AgAlSnTe$_4$ (I$\bar{4}$) was studied in r²SCAN+rVV10 and r²SCAN, where its maximum TSM electromechanical coupling k² equals 1.3 %, its maximum e$_{31}$,f equals 0.22 C/m2 and its maximum harvesting FOM (e$_{31}$,f)²/(ε_0ε_r) equals 0.42 GPa.